Simulation summary

Compound	Symmetry	Functional	E_f [eV per atom]
Sc3Mg2Ni3	P6_3/mcm, No. 193	r2SCAN	-0.28